First-principles data

cubic BaF2 (Fm-3m), interstitial Cu, in the growth that favours it most by r²SCAN with HSE06 band edges => defect formation enthalpy with the Fermi energy at midgap 2.45 eV
La₃ZnN (Pm3̄m, No. 221) by r²SCAN+rVV10 => ħω_p (intraband, unscreened) 4.36 eV, position of the lowest plasmon resonance 11.39 eV, −Re(ε)/Im(ε) at a wavelength of 633 nm 0.43, solar energy absorption of an opaque layer 42 %, T_vis of a 10 nm film 29 %, absorptive part ε_2 of the interband dielectric function averaged from 800 to 2500 nm 17